[r2SCAN and HSE06] SrCuMgF6 in No. 163: electronic dielectric constant = 2.05, ionic dielectric constant = 4.22, refr. index = 1.43, Δn = 0.013, sub-bandgap reflectance = 0.032, electronic polarisability = 7.72 Å³ per formula unit
[HSE06] CoMoSeO6 in No. 18: electronic dielectric constant = 4.40, refr. index = 2.10, Δn = 0.267, sub-bandgap reflectance = 0.126, electronic polarisability = 13.9 Å³ per formula unit
[HSE06] Pb15TiO17 in Pmm2: electronic dielectric constant = 5.80, refr. index = 2.41, Δn = 0.112, sub-bandgap reflectance = 0.171, electronic polarisability = 90.4 Å³ per formula unit
[HSE06] FeTiWO6 in No. 102: electronic dielectric constant = 6.19, refr. index = 2.49, Δn = 0.186, sub-bandgap reflectance = 0.182, electronic polarisability = 14.9 Å³ per formula unit
[HSE06] tetragonal Lu2Ge2O7: electronic dielectric constant = 3.38, refr. index = 1.84, Δn = 0.009, sub-bandgap reflectance = 0.087, electronic polarisability = 14.6 Å³ per formula unit
[r²SCAN] HgZn3S4 in P-43m: electronic dielectric constant = 6.12, ionic dielectric constant = 4.63, refr. index = 2.47, Δn = 0.000, sub-bandgap reflectance = 0.180, electronic polarisability = 25.3 Å³ per formula unit
[HSE06] Sr3Cu3(PO4)4 in No. 15: electronic dielectric constant = 2.82, refr. index = 1.68, Δn = 0.056, sub-bandgap reflectance = 0.064, electronic polarisability = 30.9 Å³ per formula unit
[r²SCAN] zeolite Li-ABW (LiAlSiO4·H2O): electronic dielectric constant = 2.33, ionic dielectric constant = 3.66, refr. index = 1.53, Δn = 0.030, sub-bandgap reflectance = 0.044, electronic polarisability = 7.74 Å³ per formula unit
[r2SCAN and HSE06] La2MgRuO6 in R-3: electronic dielectric constant = 4.96, ionic dielectric constant = 21.1, refr. index = 2.23, Δn = 0.033, sub-bandgap reflectance = 0.145, electronic polarisability = 16.6 Å³ per formula unit
[r2SCAN+U and HSE06] SrFe2O4 in No. 14: electronic dielectric constant = 3.89, ionic dielectric constant = 8.44, refr. index = 1.97, Δn = 0.062, sub-bandgap reflectance = 0.107, electronic polarisability = 11.8 Å³ per formula unit
[r2SCAN and r2SCAN+rVV10] Na3YBr6 in No. 14: electronic dielectric constant = 3.08, ionic dielectric constant = 8.22, refr. index = 1.76, Δn = 0.012, sub-bandgap reflectance = 0.075, electronic polarisability = 28.0 Å³ per formula unit
[r²SCAN] tetragonal Bi4Ti3O12 (remark: has imaginary modes): electronic dielectric constant = 6.94, refr. index = 2.63, Δn = 0.148, sub-bandgap reflectance = 0.202, electronic polarisability = 37.7 Å³ per formula unit, frequency of the highest polar LO mode = 834 cm-1; vs measured: Bi4Ti3O12 (phase not stated): refractive index 2.59 (single crystal)
[HSE06] BaPdS2 in No. 63: electronic dielectric constant = 6.25, refr. index = 2.50, Δn = 0.599, sub-bandgap reflectance = 0.184, electronic polarisability = 15.4 Å³ per formula unit
[r2SCAN and HSE06] PtAuF6 in P-1: electronic dielectric constant = 3.29, ionic dielectric constant = 2.09, refr. index = 1.81, Δn = 0.189, sub-bandgap reflectance = 0.084, electronic polarisability = 11.6 Å³ per formula unit
[HSE06] MnS6F2 in No. 12: electronic dielectric constant = 4.16, refr. index = 2.04, Δn = 0.235, sub-bandgap reflectance = 0.117, electronic polarisability = 20.4 Å³ per formula unit
[r²SCAN] Li4(OH)3Br in No. 11: electronic dielectric constant = 2.34, ionic dielectric constant = 2.30, refr. index = 1.53, Δn = 0.010, sub-bandgap reflectance = 0.044, electronic polarisability = 9.68 Å³ per formula unit